SnAl4O8 (space group C2/m, no. 12), Pb_Al defect (6-fold site), dopant: Pb, 8.33% by PBEsol -> net spin magnetisation per cell 0.926 μ_B, largest atomic spin magnetic moment 0.130 μ_B
antifluorite disodium sulfide (space group Fm-3m, no. 225) by r2SCAN -> crystal density 1.88 g/cc, formation energy ΔE_cp relative to the most competing phases -602 meV per atom, E_coh per atom 2.98 eV/atom [lab value: density 1.856 g/cm³ (cubic, 287 K), cohesive energy 2.94 eV per atom (heats of formation)]
AlLiC (space group P63mc, no. 186) by r2SCAN -> formation energy -0.06 eV/atom
VAgTl2S4 (space group Fddd, no. 70), gap: HSE06, wavelength: 589, thickness: 500 by r2SCAN+rVV10 with independent particles and HSE06's gap, at long wavelengths -> n(0) (IPA) 2.73, long-wavelength birefringence in the independent-particle approximation 0.105
CdBa (space group R-3m, no. 166) by PET-OMAD-S (machine-learned potential) -> atomic volume 35.8 Å^3/atom
EuO(OH) (space group P21/m) by r2SCAN -> atomic volume 11.8 Å^3/atom
Li4H3I (space group Pm-3m, no. 221) by PBEsol -> ε_∞ (isotropic average) 4.187, directionally averaged long-wavelength refractive index 2.046, birefringence n_∥ − n_⊥ relative to the optic axis 0.000
BiPd (space group P63/mmc, no. 194) by r2SCAN -> crystal density 11.57 g/cc, formation energy ΔE_cp relative to the most competing phases -47 meV per atom, E_coh per atom 3.49 eV/atom, density of states at the Fermi level 0.42 per eV per atom [lab value: density 11.88 g/cm³ (sobolevskite, X-ray density)]